tetragonal AgMg3Ba4 (space group #123) by r2SCAN -> average interband ε₂ between 800 and 2500 nm 18
Al2CaO4-II, nitrogen-on-oxygen substitution (N_O), site multiplicity 4, Wyckoff letter e, coordinates 0.21 0.07 0.04 by HSE06 -> (2+/3+) CTL above the VBM 0.97 eV, (2+/3+) CTL below the CBM 5.29 eV, (-/0) CTL above the VBM 3.02 eV, (-/0) CTL below the CBM 3.24 eV